Simulation summary

With r2SCAN, we obtain for the (11-20) surface of Y3CuSiS7 in P63 (ending in Y (out of YS) over Y, S (out of YS) and S, from the bulk band edges) a surface electron affinity of 2.21 eV.
With rev-vdW-DF2, we obtain for a 2D sheet of ordered GaSe0.5S0.5 in R3m (2 layers) (remark: doubtful) a surface electron affinity of 4.05 eV.
Calculations on BaAg2GeSeS3 (11-1) in P1 (terminated by Ag over 2 S, from the bulk band edges) with r2SCAN+rVV10 yield a surface electron affinity of 3.88 eV.
With HSE06, we obtain for ordered AgInTe0.5S1.5 (001) in C2 (terminated by S over In, from the bulk band edges) a surface electron affinity of 5.03 eV.
Calculations on TaVO5 (011) in Pnma (terminated by O over half a layer of O and V, from the bulk band edges) with r2SCAN yield a surface electron affinity of 6.83 eV.
With HSE06, we obtain for CuZn(OH)3Cl (010) in P2_1/m (terminated by half a layer of H over half a layer of O, half a layer of Cu, half a layer of O, half a layer of H and ZnOHCl, from the bulk band edges) a surface electron affinity of 3.19 eV.
Calculations on Ba4PtO6 (11-20) in R-3c (terminated by 2 Ba over 2 O, from the bulk band edges) with r2SCAN yield a surface electron affinity of 0.51 eV.
Calculations on a 2D sheet of TiMo4S8Se2 with HSE06 (remark: doubtful) yield an electron affinity of 5.70 eV.
Calculations on ordered Mg0.2Hg0.4Cd0.4Te (001) in I-4m2 (terminated by half a layer of Hg over Te and Cd, from the bulk band edges) with r2SCAN+rVV10 yield a surface electron affinity of 4.51 eV.
Calculations on TlNO3-III (010) (terminated by half a layer of Tl over O, N2O4, O, 2 Tl and O, from the bulk band edges) with r2SCAN yield a surface electron affinity of 2.81 eV.
With HSE06, we obtain for the (11-1) surface of AgInSeS in Cc (ending in Ag over S, from the bulk band edges) a surface electron affinity of 4.80 eV.
With HSE06, we obtain for the (110) surface of GaMoO4 in I41md (ending in 2 O over GaMo, from the bulk band edges) a surface electron affinity of 4.70 eV.
With HSE06, we obtain for α-cristobalite GeO2 (100) in P4_12_12 (5.0 Å film) a surface electron affinity of 4.01 eV.
With r2SCAN, we obtain for KCoCl3 (10-10) in P6_3/mmc (17.7 Å film) a surface electron affinity of 3.97 eV.
Calculations on ordered AgTe0.5S0.5 (100) in Cmc2_1 (8.9 Å film) with HSE06 yield a surface electron affinity of 3.79 eV.
Calculations on La6ZnGe2S14 (10-10) in P3 (terminated by half a layer of Zn over S, from the bulk band edges) with r2SCAN yield a surface electron affinity of 3.08 eV.
With PBEsol+D3, we obtain for the (100) surface of Cd2OSe in Pnma (6.0 Å film) a surface electron affinity of 4.59 eV.
With PBEsol, we obtain for Na4AgCl5 (11-20) in R-3m (4.0 Å film) a surface electron affinity of 2.55 eV.
Calculations on BaDy2PdO5 (001) in P4/mbm (terminated by half a layer of O over BaPd, from the bulk band edges) with HSE06 (remark: 4f levels left out) yield a surface electron affinity of 2.48 eV.
Calculations on AgMg2InSe4 (001) in Cm (terminated by Ag over Se, from the bulk band edges) with r2SCAN+rVV10 yield a surface electron affinity of 4.15 eV.
With r2SCAN, we obtain for the (110) surface of CoSF in P2/m (ending in F over S, from the bulk band edges) a surface electron affinity of 4.67 eV.
Calculations on ordered CuIn0.5Ga0.5Se2 (102) in I-4 (terminated by half a layer of Se over Cu2InGaSe2, from the bulk band edges) with r2SCAN yield a surface electron affinity of 4.63 eV.
Calculations on TaPtAl (100) in F-43m (terminated by Pt over TaAl, from the bulk band edges) with r2SCAN yield a surface electron affinity of 4.55 eV.
With HSE06, we obtain for Ba3ZrSn2O9 (01-11) in P-3m1 (terminated by Ba3O3 over ZrSn2O6, from the bulk band edges) a surface electron affinity of 0.29 eV.
Calculations on the (111) surface of Y2(CO3)3 in I213 (ending in 3 O over 3 O and YC3O3, from the bulk band edges) with HSE06 yield a surface electron affinity of 1.64 eV.
Calculations on CaFe5O7 (130) in Cmcm (terminated by CaO (out of CaO3) over 2 O, 2 Fe, 2 O (out of CaO3), 2 Fe, 2 O, 2 Fe, 2 O, 2 Fe, CaO3, 2 Fe, 2 O, 2 O, 2 Fe, CaO3 and 2 Fe, from the bulk band edges) with r2SCAN+U yield a surface electron affinity of 2.88 eV.
With HSE06, we obtain for the (110) surface of Ag3Ga2AlSe6 in I-4 (ending in 3 Se over Ag3Ga3, from the bulk band edges) a surface electron affinity of 4.45 eV.
Calculations on Sr2MnTe2F2 (110) in P-4m2 (terminated by Sr2Te2 over MnF2, from the bulk band edges) with r2SCAN yield a surface electron affinity of 2.86 eV.
With r2SCAN+rVV10, we obtain for SnI2 (201) in C2/m (terminated by I over I and Sn, from the bulk band edges) a surface electron affinity of 3.90 eV.
With r2SCAN, we obtain for the (001) surface of BaNi2S4 in P21/m (ending in half a plane of BaS over S, from the bulk band edges) a surface electron affinity of 3.58 eV.
With r2SCAN, we obtain for Bi6MgNb3O18 (001) in P1 (terminated by 2 O over 2 Bi, from the bulk band edges) a surface electron affinity of 5.13 eV.
Calculations on the (11-20) surface of MgCdHg3S5 in R3m (6.2 Å film) with HSEsol yield a surface electron affinity of 4.10 eV.